First-principles data

When SrP2 in P21/c, monoclinic is calculated with r2SCAN, the average electron effective mass is 0.56 mₑ.